First-principles data

GGA-PBE run on B₃Al₃N₅P (P3m1, #156) finished: cell volume V = 112.7 Å³, number of atoms in the cell = 12
HSE06 run on SrLaRh (Cmcm) finished: cell volume V = 396.0 Å³, number of atoms in the cell = 12, volume per atom = 33.00 Å³
GGA-PBE run on B₂S₂Te (I4₁md, #109) finished: cell volume V = 341.4 Å³, number of formula units Z = 4
GGA-PBE run on InGaAs2 (P3m1) finished: cell volume V = 106.7 Å³, number of formula units Z = 1
PET-OMat-S (machine-learned potential) run on CoRu₃Ni₃ (Imm2, #44) finished: cell volume V = 170.8 Å³, number of atoms in the cell = 14
PBE+D3 run on BiSbS2I2 (Pmn21) finished: cell volume V = 376.8 Å³, number of atoms in the cell = 12, volume per atom = 31.40 Å³
HSE06 run on CdMg₂O₃ (P3m1, #156) finished: cell volume V (Z = 1) = 79.55 Å³
GGA-PBE run on TiGeSi (P2, #3) finished: cell volume V (12 atoms) = 181.7 Å³
MS0 run on HgGeS (P3m1, #156) finished: cell volume V (Z = 1) = 72.38 Å³
GGA-PBEsol run on Zn3TeO6 (R3) finished: cell volume V (hexagonal axes, Z = 3) = 323.6 Å³
r2SCAN+rVV10 run on Te₂SO₇ (Pmn2₁, #31) finished: cell volume V (20 atoms) = 285.0 Å³
r²SCAN run on Ag₁₁Sb (Cmcm, #63) finished: cell volume V (Z = 4) = 864.5 Å³
r2SCAN+SOC run on Sc9HfZr2 (Immm) finished: cell volume V = 576.3 Å³, number of atoms in the cell = 24
AM05 run on Ir₂PtCuAl₂ (C2, #5) finished: cell volume V = 164.0 Å³, number of formula units Z = 2
r2SCAN+rVV10 run on Ta₂S₃ (P2₁/m, #11) finished: cell volume V = 175.4 Å³, number of formula units Z = 2
r2SCAN+rVV10 run on Cu₂NpI₆ (C2/m, #12) finished: cell volume V (18 atoms) = 674.1 Å³
MACE-MPA-0 (machine-learned potential) run on Sr₂ZrPbO₆ (P4/mmm, #123) finished: cell volume V = 152.5 Å³, number of formula units Z = 1
r2SCAN+rVV10 run on Rb2MnI6 (I4/m) finished: cell volume V (Z = 2) = 692.6 Å³
GGA-PBEsol run on BiNbO4 (I41/amd) finished: cell volume V (24 atoms) = 373.0 Å³
r²SCAN run on ZnInAlO₄ (Imma, #74) finished: cell volume V (28 atoms) = 310.7 Å³, volume per atom = 11.10 Å³
r²SCAN run on In₄GeS₄ (Pa3̄, #205) finished: cell volume V (72 atoms) = 1863 Å³
PET-OMAD-S (machine-learned potential) run on Y2In2Se (C2/m) finished: cell volume V = 248.6 Å³, number of formula units Z = 2, volume per atom = 24.86 Å³
r²SCAN run on HfSiO4 (I41/amd) finished: cell volume V = 258.7 Å³, number of formula units Z = 4, volume per atom = 10.78 Å³
r²SCAN run on HfInB (P3̄m1, #164) finished: cell volume V (Z = 2) = 97.86 Å³